DFT results

1. SrCaTeSe (space group R3m), F on Se's site, in the growth that favours it most: r²SCAN+rVV10 with HSE06 band edges defect formation energy at the valence band maximum (q = +1) -0.86 eV
2. orthorhombic CaSc2S4 (space group Pnma, No. 62), cobalt on the scandium site (Co(Sc)), 4c site (0.09, 0.25, 0.9), most favorable growth conditions for this defect: r²SCAN with HSE06 band edges defect formation energy at the valence band maximum (q = +2) 1.67 eV, defect formation energy at the valence band maximum (q = +1) 1.01 eV, defect formation energy at the valence band maximum (q = 0) 1.20 eV, defect formation energy at the valence band maximum (q = -1) 2.25 eV, defect formation energy at the valence band maximum (q = -2) 4.39 eV
3. orthorhombic LiMg2InSe4 (space group Pmn21, No. 31), lithium-on-magnesium antisite (Li(Mg)), under the most favorable growth conditions for the defect: r²SCAN+rVV10 with HSE06 band edges defect formation energy at the valence band maximum (q = +1) 0.99 eV, defect formation energy at the valence band maximum (q = 0) 1.02 eV, defect formation energy at the valence band maximum (q = -1) 1.85 eV
4. rhombohedral Lu3ScO6 (space group R-3, No. 148), oxygen monovacancy (V(O)), 18f (0.03, 0.21, 0.4), growth conditions giving the lowest defect formation energy: r²SCAN with HSE06 band edges defect formation energy at the valence band maximum (q = -4) 24.72 eV
5. tetragonal ordered CdTe0.2S0.8 (space group I-4m2, No. 119), indium on the cadmium site (In(Cd)), 4e site at (0, 0, 0.19), most favorable growth conditions for the defect: r²SCAN+rVV10 with HSE06 band edges defect formation energy at the valence band maximum (q = +1) -0.95 eV, defect formation energy at the valence band maximum (q = 0) 0.41 eV
6. orthorhombic Sr2YAlTe5 (space group Cmc21, No. 36), tellurium monovacancy (V(Te)), 4a site (0, 0.5, 0.42), most favorable growth conditions for the defect: r²SCAN+rVV10 with HSE06 band edges (remark: further charges may be stable) defect formation energy at the valence band maximum (q = +2) 0.04 eV, defect formation energy at the valence band maximum (q = +1) 0.80 eV, defect formation energy at the valence band maximum (q = 0) 1.54 eV
7. orthorhombic ScSbTe3 (space group Pnma, No. 62), scandium monovacancy (V(Sc)), under the most favorable growth conditions for the defect: r²SCAN+rVV10 with HSE06 band edges defect formation energy at the valence band maximum (q = +1) 1.13 eV, defect formation energy at the valence band maximum (q = 0) 1.69 eV, defect formation energy at the valence band maximum (q = -1) 1.71 eV, defect formation energy at the valence band maximum (q = -2) 2.42 eV, defect formation energy at the valence band maximum (q = -3) 2.79 eV
8. tetragonal PbZrO4 (space group I41/a, No. 88), lead monovacancy (V(Pb)), μi fixed by the host's decomposition phases: r²SCAN with HSE06 band edges defect formation energy at the valence band maximum (q = +4) -2.42 eV, defect formation energy at the valence band maximum (q = +3) -0.65 eV, defect formation energy at the valence band maximum (q = +1) 1.73 eV, defect formation energy at the valence band maximum (q = 0) 3.51 eV, defect formation energy at the valence band maximum (q = -1) 5.35 eV, defect formation energy at the valence band maximum (q = -4) 11.03 eV